CsKS in P42/mmc
functional: PET-OMAD-S (machine-learned potential)
shear modulus (Hill average): 2.47 GPa
Young's modulus (Hill average): 7.07 GPa
elastic constant C11: 23.58 GPa
elastic constant C12: 16.02 GPa
elastic constant C13: 11.30 GPa
elastic constant C33: 28.11 GPa

HgZnCu$_{2}$Pt$_{8}$ in I4/mmm
functional: MACE-MPA-0 (machine-learned potential)
shear modulus (Hill average): 59.86 GPa
Young's modulus (Hill average): 162.9 GPa
elastic constant C11: 247.1 GPa
elastic constant C12: 167.7 GPa
elastic constant C13: 169.0 GPa
elastic constant C33: 252.7 GPa

AgLi2AsTe4 in I-42m
functional: PET-MAD-S 1.6 (machine-learned potential)
shear modulus (Hill average): 7.00 GPa
Young's modulus (Hill average): 19.41 GPa
elastic constant C11: 36.97 GPa
elastic constant C12: 30.85 GPa
elastic constant C13: 22.31 GPa
elastic constant C33: 33.53 GPa

Na$_{2}$Ge$_{2}$O$_{5}$ in C2/m
functional: MACE-MPA-0 (machine-learned potential)
shear modulus (Hill average): 21.41 GPa
Young's modulus (Hill average): 57.79 GPa
Poisson's ratio (Hill average): 0.349
longitudinal speed of sound in a polycrystal: 5.030 km/s
transverse speed of sound in a polycrystal: 2.419 km/s
elastic Debye temperature: 338.6 K